Computed values

| Formula | Space group | System | Functional | Remark | Result |
|---|---|---|---|---|---|
| monoclinic scandium vanadate (ScVO4) | P2/c, No. 13 | calculated at 300 K | r²SCAN | - | size of cubic forces relative to harmonic forces in per cent for classical thermal motion 14; percentage contribution of four-phonon processes to the scattering of heat-carrying phonons 14; wave-like tunneling share of κ_L in percent 23 |
| amorphous zirconium lanthanum oxynitride (Zr0.9La0.1O0.995N0.636) | - | - | r²SCAN+rVV10 | a learned potential made the glass; this method failed its lab check; its conductivities tend to be low | κ_AF(100 K) 0.467 W/mK; κ_AF(150 K) 0.650 W/mK; κ_AF(200 K) 0.780 W/mK; κ_AF(250 K) 0.870 W/mK; κ_AF(400 K) 1.01 W/mK; κ_AF(500 K) 1.05 W/mK |